Computed values

SrAuO2 (C2/m, no. 12) was studied in DFT (PBEsol), where its cell volume (16 atoms) equals 247.3 Å³ and its volume per atom equals 15.46 Å³.
SnGe7Te8 (Fm-3m, no. 225) was studied in r2SCAN+rVV10, where its unit-cell volume equals 1720 Å³ and its number of formula units Z equals 4.
Within HISS, MgTi2Rh3 (P4/mmm) is found to have a cell volume (Z = 1) of 87.60 Å³.
Within DFT (PBE), Ba3Lu2O5Cl2 (I4/mmm, no. 139) is found to have a cell volume V (24 atoms) of 480.7 Å³.
Within DFT (PBEsol), Sc2RuPt (P4/mmm) is found to have a volume of the conventional unit cell of 65.87 Å³ and a number of formula units Z of 1.
Cd4HgS3Se2 (Imm2, no. 44) was studied in PET-MAD-S 1.6 (machine-learned potential), where its unit cell volume (20 atoms) equals 537.2 Å³.
WNbP2Br2 (P-6m2, no. 187) was studied in DFT-LDA, where its unit cell volume equals 109.3 Å³, its number of atoms in the cell equals 6 and its volume per atom equals 18.22 Å³.
SnMoS3Se (P3m1, no. 156) was studied in optB88-vdW, where its volume of the conventional unit cell (6 atoms) equals 130.1 Å³.
Within r2SCAN meta-GGA, Ag2Al2S3Te (C2, no. 5) is found to have a volume of the conventional unit cell of 372.4 Å³ and a number of formula units Z of 2.
Within DFT (PBE), MoRh (R-3m) is found to have a unit cell volume (hexagonal axes, 6 atoms) of 89.43 Å³.
BiSbTeSe2 (R3m, no. 160) was studied in DFT (PBE), where its unit cell volume (hexagonal axes, 15 atoms) equals 481.6 Å³.
Na2ZnGe2S6 (Cc) was studied in AM05 (remark: it relaxed far from the starting structure), where its volume of the conventional unit cell (44 atoms) equals 1057 Å³ and its volume per atom equals 24.02 Å³.
MoSi2-type Cr2Al was studied in DFT (PBE), where its cell volume V equals 75.75 Å³ and its number of formula units Z equals 2.
Nb2CrB2 (P4/mbm, no. 127) was studied in DFT (PBEsol), where its volume of the conventional unit cell equals 112.1 Å³ and its number of formula units Z equals 2.
InO(NO3) (P21/c) was studied in rev-vdW-DF2, where its volume of the unit cell equals 319.0 Å³, its number of atoms in the cell equals 24 and its volume per atom equals 13.29 Å³.
NiSn2 (I4/mcm) was studied in DFT (PBEsol), where its conventional cell volume (Z = 4) equals 221.4 Å³.